DFT results

CaC2O2N2 in R3c, conduction-band electrons
functional: r²SCAN + SOC
S (900 K, doping 1e+18 cm⁻³): -801 μV/K
S (900 K, doping 1e+19 cm⁻³): -603 μV/K
S (900 K, doping 1e+20 cm⁻³): -404 μV/K
S (900 K, doping 1e+21 cm⁻³): -204 μV/K

SiSeS in Ima2
functional: GW (G0W0 from r²SCAN)
calculated minimum direct band gap: 4.48 eV
Z factor at the valence band edge: 0.78
Z(CBM): 0.81
calculated Eg^SOC: 4.20 eV
calculated direct gap Eg,dir with spin-orbit coupling included: 4.47 eV

Sc3Hf4 in P6_3/m
functional: DFT (r2SCAN)
Sc 3d projected DOS at the Fermi level (states/eV per Sc atom): 1.08
Hf 5d projected DOS at the Fermi level (states/eV per Hf atom): 0.81

Hf2O in Pnnm
functional: DFT (r2SCAN)
elastic stiffness constant C11: 352 GPa
elastic stiffness constant C12: 105 GPa
elastic stiffness constant C13: 99.5 GPa
elastic stiffness constant C22: 331 GPa
elastic stiffness constant C23: 102 GPa
elastic stiffness constant C33: 348 GPa

Y2Ir2Co in Immm
functional: PET-OMat-S (machine-learned potential)
G_VRH: 36.00 GPa
VRH Young's modulus: 98.50 GPa
Hill-averaged Poisson ratio: 0.368
polycrystalline P-wave velocity: 4.036 km/s
S-wave velocity of the polycrystalline material: 1.843 km/s
Debye temperature derived from elastic moduli: 229.9 K

YPd5Ga2 in Immm
functional: DFT (r2SCAN)
mean interband ε″ (800–2500 nm): 34

C16H14N4O2S in P-1
functional: r²SCAN + SOC
valence-band spin splitting: 0.00 meV
k-linear spin-splitting coefficient of the valence band: 0.00 eV Å
spin-orbit-induced spin splitting in the conduction band: 0.00 meV
CB spin-splitting coefficient α: 0.00 eV Å

Zr2NbRh5 in Pbam
functional: DFT (r2SCAN)
Zr 4d projected DOS at the Fermi level (states/eV per Zr atom): 0.25
Nb 4d projected DOS at the Fermi level (states/eV per Nb atom): 0.74
Rh 4d projected DOS at the Fermi level (states/eV per Rh atom): 0.33

Pd3Ag8 in C2/m
functional: DFT (r2SCAN)
g(EF): 0.24 per eV per atom

BaRh3Ge6 in Cmcm
functional: DFT (r2SCAN)
⟨V_Bader⟩(Ba): 26.0 Å^3
⟨V_Bader⟩(Rh): 17.5 Å^3
⟨V_Bader⟩(Ge): 19.3 Å^3

Ca2LaMn2O7 in Cmcm
functional: r²SCAN+U
largest local spin moment inside an integration sphere: 2.99 μ_B
energy by which the best altermagnetic configuration is favored over the best non-altermagnetic one: -309 meV per magnetic atom

Sr2CaSe3 in P-3m1
functional: r²SCAN+rVV10 and r²SCAN
electron Fröhlich coupling constant: 1.59
electron polaron stabilization energy: 45 meV
conduction-band polaron mass: 0.54 m₀
dimensionless Fröhlich hole–phonon coupling constant: 1.95
binding energy of the hole polaron: 56 meV
h⁺ polaron eff. mass: 1.0 m₀

As2S5 in Fdd2
functional: r²SCAN+rVV10
net spin moment: 0.00 Bohr magnetons per atom

MgZnSeS in P3m1
functional: r²SCAN+rVV10
mass density: 3.69 g/cm³
E_hull (compound itself excluded from the hull): 39 meV atom⁻¹
cohesive energy Ec: 3.54 eV per atom

Sr2Pd3Zn5 in Ibam
functional: DFT (r2SCAN)
C_abs/V of a small sphere in water (400–700 nm): 28 μm²/μm³
C_abs/V of a small sphere in water (700–1350 nm): 3.9 μm²/μm³

LiLaGe2 in Pnma
functional: DFT (r2SCAN)
g(EF): 0.24 per eV per atom